Within PET-MAD-S 1.6 (machine-learned potential), Ga₄PBiSb₂ (R3m) is found to have a lowest optical phonon at the zone centre (negative if imaginary) of 38.80 cm⁻¹.

Mg₄CuGa (I422) ((100) in-plane biaxial strain of +3%) was studied in r2SCAN, where its lowest optical phonon at the zone centre (negative if imaginary) equals 100.6 cm⁻¹.

Within SOGGA, ordered In₁.₅Ga₀.₅S₁.₅Se₁.₅ (R3) is found to have a lowest optical phonon at the zone centre (negative if imaginary) of 49.38 cm⁻¹.

ordered NaIn₀.₅Ga₀.₅Se₂ (I4̄) was studied in PBEsol, where its lowest optical phonon at the zone centre (negative if imaginary) equals 47.85 cm⁻¹, its mean electronic relative permittivity equals 5.548, its long-wavelength refractive index (mean over directions) equals 2.356 and its birefringence (extraordinary less ordinary index) equals 0.030.

Ta₃TiMo₂ (P4/mmm) was studied in EAM (force field), where its lowest optical phonon at the zone centre (negative if imaginary) equals 83.94 cm⁻¹.

Ba₄Ge₃O₁₀ (I4/mmm) (+1.5% [110] uniaxial strain) was studied in HSE06, where its lowest optical phonon at the zone centre (negative if imaginary) equals 64.49 cm⁻¹.

BaPdGe₃ (I4mm) (-1% [110] uniaxial strain) was studied in PBEsol, where its lowest optical phonon at the zone centre (negative if imaginary) equals 98.68 cm⁻¹.

Sn3SiGe4 (Cm) was studied in PBEsol, where its lowest optical phonon at the zone centre (negative if imaginary) equals 31.41 cm⁻¹.

Pt₅Au (P4/mmm) ((001) in-plane biaxial strain of -1.2%) was studied in PBEsol, where its lowest optical phonon at the zone centre (negative if imaginary) equals 43.56 cm⁻¹.

AuBiS₂ (R3̄m) (+1.5% (0001) biaxial strain, out-of-plane dimension fixed) was studied in r2SCAN, where its lowest optical phonon at the zone centre (negative if imaginary) equals 37.24 cm⁻¹, its mean electronic relative permittivity equals 8.643 and its long-wavelength refractive index (mean over directions) equals 2.940.

Within SOGGA11, RbMgH₂F (P4/mmm) (+1.5% [110] uniaxial strain) is found to have a lowest optical phonon at the zone centre (negative if imaginary) of 107.9 cm⁻¹, a mean electronic relative permittivity of 2.916 and a long-wavelength refractive index (mean over directions) of 1.708.

Within PBEsol, HfNb₂ (Cmcm) is found to have a lowest optical phonon at the zone centre (negative if imaginary) of 67.58 cm⁻¹.

Mg₃Zn₃GeO₈ (C2/m) was studied in PBEsol, where its lowest optical phonon at the zone centre (negative if imaginary) equals 89.78 cm⁻¹, its mean electronic relative permittivity equals 3.942 and its long-wavelength refractive index (mean over directions) equals 1.986.

Within SevenNet-l3i5 (machine-learned potential), MgZr₃ (Pmmn) is found to have a lowest optical phonon at the zone centre (negative if imaginary) of 38.45 cm⁻¹.

Ba4PtP (P2/m) (-1% biaxial strain in the (010) plane) was studied in r2SCAN, where its lowest optical phonon at the zone centre (negative if imaginary) equals 46.85 cm⁻¹.

PtPdAgIn (Pmmm) was studied in PET-OMAD-S (machine-learned potential), where its lowest optical phonon at the zone centre (negative if imaginary) equals 94.02 cm⁻¹.